| Compound | Symmetry | Method | Result |
|---|---|---|---|
| CuSc2Se4 | Fd-3m, no. 227 | r²SCAN | ⟨q_Bader⟩(Cu) 0.56 e; ⟨q_Bader⟩(Sc) 1.78 e; ⟨q_Bader⟩(Se) -1.03 e |
| YTi4Ir5 | P4/mmm, no. 123 | r²SCAN | ⟨q_Bader⟩(Y) 1.61 e; ⟨q_Bader⟩(Ti) 1.58 e; ⟨q_Bader⟩(Ir) -1.58 e |
| Ce4Rh12Si | Im-3m | r²SCAN | ⟨q_Bader⟩(Ce) 1.45 e; ⟨q_Bader⟩(Rh) -0.59 e; ⟨q_Bader⟩(Si) 1.27 e |
| Hf3NbSe8 | R-3m | r²SCAN+rVV10 | ⟨q_Bader⟩(Hf) 2.05 e; ⟨q_Bader⟩(Nb) 1.71 e; ⟨q_Bader⟩(Se) -0.98 e |